| formula | space group | functional | remark | energy of mixing from ZrTiSi and ZrTiGe in the P4/nmm structure [meV/atom] |
|---|---|---|---|---|
| ordered ZrTiSi0.75Ge0.25 | I4mm, #107 | MS1 | doubtful: it includes the strain energy of another functional's geometry | 0.158 |